{"formula": "GaAlP2", "sg": "R3m", "xc": "AM05", "cell volume (hexagonal axes) [Å³]": 244.1, "number of atoms in the cell": 12}
{"formula": "Hf₃ZrO₈", "sg": "P-4m2, tetragonal", "xc": "DFT (PBE)", "volume of the unit cell (12 atoms) [Å³]": 135.2}
{"formula": "GaSi₄As", "sg": "Imm2, orthorhombic", "xc": "DFT (r2SCAN)", "unit cell volume (12 atoms) [Å³]": 251.9}
{"formula": "PbTiO₃", "sg": "P4mm, tetragonal", "xc": "DFT (PBEsol)", "cell volume [Å³]": 63.21, "number of atoms in the cell": 5}
{"formula": "LaNiO3", "sg": "Imma", "xc": "r2SCAN+SOC", "unit cell volume (Z = 4) [Å³]": 222.3, "volume per atom [Å³]": 11.11}
{"formula": "BiNb₂O₇", "sg": "P6₃/mmc, hexagonal", "xc": "r2SCAN+rVV10", "unit cell volume (20 atoms) [Å³]": 288.8}
{"formula": "YPtSi2", "sg": "Immm", "xc": "DFT (PBE)", "volume of the unit cell (Z = 8) [Å³]": 580.8, "volume per atom [Å³]": 18.15}
{"formula": "AgAu₄InSn₂", "sg": "Pmm2, orthorhombic", "xc": "PET-MAD-S 1.6 (machine-learned potential)", "remark": "doubtful: it relaxed to a cell whose proportions differ from the given one's by over 8%", "cell volume [Å³]": 168.5, "number of atoms in the cell": 8}
{"formula": "Ni2AuGa", "sg": "Fm-3m", "xc": "GAM", "cell volume V (Z = 4) [Å³]": 217.7}
{"formula": "Hf₂W₂N₃", "sg": "Imm2, orthorhombic", "xc": "AM05", "unit cell volume [Å³]": 162.9, "number of formula units Z": 2}
{"formula": "Mg₅SSeTe₃", "sg": "R3m, rhombohedral", "xc": "DFT (PBEsol)", "conventional cell volume (hexagonal axes) [Å³]": 885.1, "number of atoms in the cell": 30}
{"formula": "Rb3GaO3", "sg": "C2/m", "xc": "MACE-MPA-0+D3(BJ) (machine-learned potential)", "unit cell volume [Å³]": 562.2, "number of atoms in the cell": 28}
{"formula": "Ta3IrGe2C", "sg": "Fd-3m", "xc": "DFT (PBEsol)", "conventional cell volume [Å³]": 1585, "number of atoms in the cell": 112, "volume per atom [Å³]": 14.15}
{"formula": "InGaPAs", "sg": "P3m1, trigonal", "xc": "DFT (PBEsol)", "volume of the unit cell (4 atoms) [Å³]": 96.11}
{"formula": "double perovskite Ba₂CoWO₆", "xc": "PET-OMat-S (machine-learned potential)", "unit-cell volume (40 atoms) [Å³]": 557.6, "volume per atom [Å³]": 13.94}
{"formula": "Ti₄CrC₂N₃", "sg": "I4mm, tetragonal", "xc": "MACE-MPA-0 (machine-learned potential)", "remark": "not the ground state", "conventional cell volume (20 atoms) [Å³]": 190.7}